First-principles data

Within r2SCAN+rVV10, Ca4BiI5 (space group C2/m, no. 12) is found to have an energy spacing of the two uppermost valence bands of 0.54 eV.

Cu4HfS4 (space group I-42m, no. 121) was studied in r2SCAN, where its average LO phonon energy equals 28 meV.

Within SevenNet-0 (machine-learned potential), NiGaAl (space group F-43m) is found to have a polycrystalline longitudinal sound velocity of 5.181 km s⁻¹, a v_t (polycrystal) of 2.267 km s⁻¹ and an elastic-constant Debye temperature T_D of 309.2 K.

Within r2SCAN, the (100) surface of β-SbO2 (space group C2/c, no. 15) (outermost layer half a plane of Sb, subsurface O, from the bulk band edges) is found to have a surface EA of 3.30 eV.

Within HSE06, NiTi2O5 (space group C2/c, no. 15) is found to have a calculated electronic band gap of 3.73 eV.

La3PtTe2 (space group I4/mmm, no. 139) was studied in PBEsol, where its B_0 equals 63 GPa.

The Li_Ta defect in M-type LuTaO4 (space group C2/c, no. 15) (site fraction 1/4) was studied in HSE06, where its unit cell dimension a equals 6.936 angstrom, its length of lattice vector b equals 10.99 angstrom, its length of lattice vector c equals 4.965 angstrom, its avg. dopant–NN distance (4 neighbors) equals 2.045 angstrom and its change in cell volume per atom equals 1.744 %.

Within GLLB-SC, Ag3As11 (space group Cm, no. 8) is found to have a calculated electronic band gap of 0.85 eV.

Mn2FeSi3 (space group Cmmm) was studied in SevenNet-0 (machine-learned potential), where its Γ-point frequency of the computational cell's topmost phonon branch equals 451.9 1/cm.

Within LDA, Sc4S (space group R-3m, no. 166) is found to have an electronic density of states near the Fermi level (within about 0.2 eV) of 1.421 states/eV per atom.

Cd2Mg2ZnSe5 (space group R3m, no. 160) was studied in optB86b-vdW, where its conduction-band effective mass equals 0.12 mₑ.

a Ta3N5(001) [Cmcm]/K2Se3(100) [Cmc2_1] heterostructure was studied in r2SCAN+rVV10 with HSE06 band edges, where its valence band lineup (Ta3N5 measured from K2Se3) equals -0.33 eV and its conduction band lineup (Ta3N5 measured from K2Se3) equals 0.42 eV.

Within r2SCAN, LaCuAu (space group P-6m2) is found to have a shear modulus G of 19.1 GPa, a Young's modulus (Y) of 53.3 GPa, a Poisson's ratio of 0.39, a mass per unit volume of 9.79 g cm⁻³, a B of 77.8 GPa and an elastic anisotropy index Aᵁ of 0.57.

Within PBEsol+DMFT, MnCo2Zn3 (space group Cmmm) (+0.5% biaxial strain in the (001) plane) is found to have a largest lasting magnetic moment of any d shell in the paramagnetic regime of 3.130 μB and a max. instantaneous d moment of 3.332 μB.

Within r2SCAN, Pd2ZrSb (space group P6_3/mmc, no. 194) is found to have a Pd-site V_zz of -4.49 ×10²¹ V/m², an EFG asymmetry parameter η at the Pd site of 0.00, a Pd quadrupolar coupling constant C_Q (absolute value) of 71.7 MHz, a highest NQR transition frequency for Pd of 21.5 MHz, a Zr-site V_zz of -1.89 ×10²¹ V/m² and an EFG asymmetry parameter η at the Zr site of 0.00.

Within r2SCAN, the (11-23) surface of Hf6C (space group R-3) is found to have an E_vac − E_F of 3.89 eV.

Fe2Pd5Pt5 (space group C2/m, no. 12) was studied in r2SCAN, where its 3d-projected electron count per Fe site in the occupied bands equals 6.3, its Fe 3d-band center vs. E_F (occupied states) equals -4.00 eV, its 4d-projected electron count per Pd site in the occupied bands equals 9.3, its Pd 4d-band center vs. E_F (occupied states) equals -2.95 eV, its 5d-projected electron count per Pt site in the occupied bands equals 9.0 and its Pt 5d-band center vs. E_F (occupied states) equals -3.29 eV.

Within r2SCAN, La2Bi7O14 (space group P1, no. 1) is found to have a 5d-projected electron count per La site in the occupied bands of 1.1, a centroid of the occupied La 5d PDOS (E_VBM = 0) of -2.94 eV, a 4f-projected electron count per La site in the occupied bands of 0.2, a centroid of the occupied La 4f PDOS (E_VBM = 0) of -1.95 eV, a 6s-projected electron count per Bi site in the occupied bands of 1.6 and a centroid of the occupied Bi 6s PDOS (E_VBM = 0) of -8.45 eV.

Within HSE06, the (110) surface of Rh4PtAl5 (space group P4/mmm) (6.2 Å film) is found to have a calculated electronic band gap of 0.00 eV.

Within r2SCAN+rVV10, Ba3As2P (space group P-62m, no. 189) is found to have a phonon free energy at 50 K of 21 meV atom⁻¹, a phonon free energy at 100 K of 14 meV atom⁻¹, a phonon free energy at 200 K of -13 meV atom⁻¹, a phonon free energy at 298 K of -51 meV atom⁻¹, a phonon free energy at 600 K of -214 meV atom⁻¹ and a phonon free energy at 1000 K of -490 meV atom⁻¹.

La2MgS4 (space group Pnma, no. 62) was studied in r2SCAN+rVV10 shifted to the HSE06 gap, where its direct absorption edge (α = 1 μm⁻¹) equals 3.88 eV, its calculated absorption onset energy minus bandgap equals 0.17 eV, its direct absorption edge (α = 10 μm⁻¹) equals 4.24 eV, its α_direct at λ = 589 nm equals 0.00 per μm and its theoretical maximum power conversion efficiency of a 0.5 μm thick solar cell from direct absorption equals 0.2 %.

Within r2SCAN, WIr2Zn2 (space group Cmmm) is found to have a density of states at the Fermi level with spin-orbit coupling of 0.41 per eV per atom and an atomisation energy per atom including spin-orbit effects of 4.90 eV atom⁻¹.

Within HSE06, the neutral V_N defect (next to 4 In) in ordered In0.75Al0.25N (space group Pmm2, no. 25) (32 atoms/cell) is found to have a calculated maximum bandgap in the neighbourhood of the Fermi energy of 2.212 eV and a calculated E_gap (HOMO-LUMO) of 0.000 eV.

Within r2SCAN+rVV10, a-Si0.66Ba0.18Al0.16O0.551N0.793 (remark: a learned potential made the glass; this method failed its lab check; its conductivities tend to be low) is found to have a κ_AF at 600 K of 1.03 W m⁻¹ K⁻¹.